Calculated properties

formula, symmetry, case, method, lattice contribution to the thermal conductivity parallel to a [W/mK], b-axis lattice thermal conductivity [W/mK], κ_ph ∥ c [W/mK]
VTaAg₆S₈, "P4̄m2, No. 115", evaluated at temperature T = 300 K, r²SCAN+rVV10, 1.2, 1.2, 1.3
IrAlBiO₆, "P3̄1c, No. 163", evaluated at temperature T = 300 K, r2SCAN, 4.8, 4.8, 4.0